Calculated properties

AuO4V (Cc) by r2SCAN+rVV10 → exfoliation energy normalised by in-plane area 20.7 meV/Å², exfoliation energy 59 meV/atom, single-layer ionization energy (IE) 7.79 eV
AsS2 (C2/m) by r2SCAN+rVV10 → exfoliation energy normalised by in-plane area 19.7 meV/Å², exfoliation energy 89 meV/atom, interlayer binding energy without relaxation of the isolated layer 23.7 meV/Å², single-layer ionization energy (IE) 5.55 eV
antimony(III) oxyfluoride (Pbca) by r2SCAN+rVV10 → exfoliation energy normalised by in-plane area 30.3 meV/Å², exfoliation energy 80 meV/atom, single-layer ionization energy (IE) 6.53 eV, electron affinity EEA of the free-standing monolayer 2.29 eV
Ta2Se (P4/nmm) by r2SCAN+rVV10 → exfoliation energy normalised by in-plane area 33.8 meV/Å², exfoliation energy 64 meV/atom, monolayer density of states at the Fermi level 0.75 per eV per atom, monolayer work function 3.73 eV, layer thickness between outermost atomic planes 7.21 Å